Within r²SCAN+DMFT at 600 K, MgVSe2 (space group Pmma) (double counting: following, bands: r2scan, kelvin: 600) is found to have a share of a single magnetic ion species in the poorer gap edge's states by dynamical mean field theory (DMFT) of 85 %.